Calculated properties

Pm-3m VRh3(110) on Fm-3m CeO2(110) by r²SCAN+rVV10 with HSE06 band edges (remark: this method failed a lab check: a barrier's change between two metals on one substrate) -> electron barrier 0.750 eV, hole barrier 2.73 eV